formula; symmetry; system; method; remark; result
MnO(SO4); Pnma, No. 62; -; r2SCAN+U; -; "mean phonon frequency (Mn) 321 cm-1; mean phonon frequency (S) 676 cm-1; mean phonon frequency (O) 511 cm-1"
Y3Ru3Al intermetallic; Cmcm, No. 63; -; r2SCAN meta-GGA; -; formation energy -0.45 eV/atom
orthorhombic disilicon dinitride oxide; Cmc21, No. 36; Mn hopping between interstitial positions, 2+ charge state, unpaired electrons: 5; r2SCAN meta-GGA; -; migration barrier (along [0 0 1]) 0.70 eV
alpha-Al2O3; R-3c; Si on Al's site next to Ti on Al's site; HSE06 hybrid DFT; another spin is within 0.1 eV; net spin moment (charge -3) 3 μB
AlN (aluminium nitride); -; Si at the Al position complexed with Zn at the Al position; PBE0; -; transition level above valence band (+1/0) 0.79 eV
NaCu2TeCl8; P-1, No. 2; -; r2SCAN+U+rVV10; -; site moments (Cu) 0.32 μB
PuZrN2Te; P21/m; -; r2SCAN meta-GGA; -; "field gradient Vzz (Zr) 10.8 ×10²¹ V/m²; field gradient's asymmetry (Zr) 0.51; quadrupole coupling size (Zr) 45.9 MHz; highest NQR line (Zr) 13.2 MHz; field gradient Vzz (Te) 3.05 ×10²¹ V/m²; field gradient's asymmetry (Te) 0.85"
melt-quenched amorphous SiMgAlYOx (Si:Mg:Al:Y = 39:36:20:5); -; -; a learned potential; -; "density 2.808 g/cm³; number density 79.09 atoms/nm³; mean coordination of the cations 4.479"